First-principles data

crystal & symmetry & case & functional & remark & result \\
\hline
LaTeF & P6$_{3}$/mmc & - & r²SCAN & - & electron band mass 0.38 m_0 \\
La$_{8}$MgAl$_{2}$ & Immm & - & r²SCAN & - & plasma energy 2.41 eV; RMS Fermi velocity 2.30 ×10⁵ m/s; resistivity–mean free path product (ρλ) 21.4 ×10⁻¹⁶ Ω m²; minimum plasma energy ħω_p 2.31 eV; largest principal plasma frequency 2.55 eV; ρλ product along the best axis 18.9 ×10⁻¹⁶ Ω m² \\
CaNi4Ge & Cmmm & - & r²SCAN & - & spectral width of the hyperbolic regime 0.00 eV; mean imaginary dielectric constant ε₂ due to interband transitions at wavelengths of 800 to 2500 nm 49 \\
La3Mg & Pm-3m & - & r²SCAN & - & real permittivity ε′ at 633 nm -18; dielectric loss factor ε″ at 633 nm wavelength 22 \\
Tl$_{2}$AgCrBr$_{6}$ & P2$_{1}$/c & - & r2SCAN+U+rVV10 & - & convex hull distance ΔE$_{hull}$ 15 meV per atom; D$_{calc}$ 6.14 g/cc; ΔE$_{f}$ with SOC -0.824 eV atom⁻¹ \\
Pb$_{3}$Si$_{13}$ & R3m & +3% uniaxial strain along [0001], other dimensions held & PET-OMAD-S (machine-learned potential) & - & energy relative to the unstrained structure 8.030 meV per atom; uniaxial stress σ (positive in tension) 3.673 GPa \\
Li$_{2}$La$_{2}$Ti$_{3}$O$_{10}$ & I4/mmm & (001) surface plane, outermost layer a half-occupied layer of Li, subsurface O, from the bulk band edges & HSE & - & E$_{vac}$ − E$_{CBM}$ 2.83 eV \\
Zr$_{3}$Se & Cmcm & +1.5% uniaxial strain along [010] & r²SCAN & - & theoretical bandgap energy 0.00 eV \\
CdCN$_{3}$H$_{6}$Br$_{3}$ & C2/c & - & r2SCAN+rVV10 & - & band gap pressure coefficient -9.9 meV/GPa; theoretical band-gap deformation potential dE_g/d ln V 0.15 eV; theoretical direct-gap volume deformation potential a$_{V}$ 0.14 eV; incompressibility K 14.8 GPa \\
Ba$_{3}$Te$_{2}$S & P$\bar{3}$m1 & at 600 K & r2SCAN+rVV10 & - & frequency at 50% cumulative lattice thermal conductivity for 100 nm grains 49 1/cm; frequency at 90% cumulative lattice thermal conductivity for 100 nm grains 84 1/cm \\
Sc$_{2}$OS & R$\bar{3}$m & - & r2SCAN-L & - & average DOS within approximately ±0.2 eV of the Fermi level 0.217 states/eV per atom; mean Fermi velocity ⟨v$_{F}$⟩ 2.552 10⁵ m/s \\
Hf2PdSi2 & Immm & - & r²SCAN & - & average DOS within approximately ±0.2 eV of the Fermi level 0.492 states/eV per atom \\
BiB4O6(OH)3 & P-1 & - & r2SCAN+rVV10 & - & mean on-site force constant Φ$_{ii}$ of Bi 219 N/m; mean on-site force constant Φ$_{ii}$ of H 248 N/m; mean on-site force constant Φ$_{ii}$ of B 639 N/m; mean on-site force constant Φ$_{ii}$ of O 446 N/m \\
BaSrGa2Ge2 & P63/mmc & - & r²SCAN & - & temperature coefficient of resistance (TCR) at 300 K 0.34 % per K; electrical resistivity at 77 K 30 uOhm cm; 8 nm wire resistivity at 300 K along the best of three axes 160 uOhm cm; current-weighted average electron MFP ⟨ℓ⟩ at 300 K 2.0 nm; Drude scattering time τ at 300 K 3.6 fs; electronic thermal conductivity LσT at 300 K (Wiedemann–Franz) 5.4 W m⁻¹ K⁻¹ \\
AuInGeSe$_{2}$S$_{2}$ & C2 & 1 + 1 superlattice & r²SCAN & - & theoretical bandgap energy 1.08 eV \\
K$_{3}$PaPu$_{2}$S$_{6}$ & C2/m & - & r2SCAN+rVV10 & - & magnitude of the spin contribution to the protactinium magnetic moment in the presence of SOC 0.93 Bohr magnetons; magnitude of the spin contribution to the plutonium magnetic moment in the presence of SOC 4.77 Bohr magnetons; net spin magnetic moment including spin–orbit interaction 11.61 μB per formula unit \\
CsAg$_{2}$IBr$_{2}$ & P2$_{1}$/m & - & r2SCAN+rVV10 & - & electron band mass 0.41 m_0 \\
V$_{2}$O$_{3}$F & Amm2 & - & r2SCAN+U shifted to the HSE06 gap & - & zero-frequency electronic refractive index 2.47; optical permittivity ε$_{opt}$ 6.08; n(589 nm) 3.02; long-wavelength birefringence 0.192; birefringence (λ = 589 nm) 0.339; photon energy hν at the 1 per micron onset of direct absorption 2.20 eV \\
YBiO$_{4}$ & P2/c & nitrogen-on-oxygen substitution, site 4g at 0.25 0.45 0.98 & r2SCAN with HSE06 band edges & further charges may be stable & FWHM at 300 K of the luminescence from hole capture by a centre of charge -1 0.40 eV \\
Cs$_{2}$Np$_{3}$O$_{8}$(SeO$_{3}$)$_{2}$ & P$\bar{1}$ & - & r²SCAN & - & enthalpy of formation -2.35 eV atom⁻¹ \\
HfGa$_{2}$ & I4$_{1}$/amd & electrons as charge carriers & HSE06+SOC & - & Seebeck coefficient α for a doping density of 1e+18/cm³ at 600 K 7 uV/K; Seebeck coefficient α for a doping density of 1e+19/cm³ at 600 K 7 uV/K; Seebeck coefficient α for a doping density of 1e+21/cm³ at 600 K 9 uV/K \\
Sm2(CN2)3 & C2/m & - & r²SCAN & 4f levels left out & convex hull distance ΔE$_{hull}$ 0.0 meV per atom; D$_{calc}$ 4.68 g/cc \\
Fe8N & I4/mmm & - & GGA-PBEsol & - & current-weighted average electron MFP ⟨ℓ⟩ at 300 K 5.2 nm; current spin polarization (majority spin positive) 48 % \\
GdZr$_{2}$F$_{11}$ & Ibam & - & r²SCAN & - & principal EFG component V$_{zz}$ at the Gd site 11.8 ×10²¹ V/m²; gadolinium electric field gradient (EFG) asymmetry parameter 0.24; Gd quadrupolar coupling constant C$_{Q}$ (absolute value) 363 MHz; highest Gd NQR frequency 183 MHz; principal EFG component V$_{zz}$ at the Zr site -6.41 ×10²¹ V/m²; zirconium electric field gradient (EFG) asymmetry parameter 0.18 \\